Calculated properties

## Al2SrO4 [C2]
HSE06, with r2SCAN's spin-orbit correction results
calculated photodiode Eg: 5.90 eV